Simulation summary

According to Boltzmann equation in the hybrid HSE06, CaCrTeO6 in Cc has a wave-like tunneling fraction of κ_L at room temperature from the Boltzmann transport equation with HSE06 of 7.28 % and a mean relative phonon linewidth at room temperature (HSE06) of 1.9 %.

At the Boltzmann equation in the hybrid HSE06 level, RaPbF6 in P21/c shows a wave-like tunneling fraction of κ_L at room temperature from the Boltzmann transport equation with HSE06 of 44.94 %, a κ_L,max/κ_L,min at room temperature (HSE06, BTE) of 1.52, a smallest principal value of the HSE06 BTE lattice thermal conductivity tensor at room temperature of 0.55 W/m·K, a HSE06 mean relative line width of the phonon modes at room temperature from the Peierls-Boltzmann equation of 7.05 % and a directionally averaged HSE06 κ_L at room temperature of 0.69 W/m·K.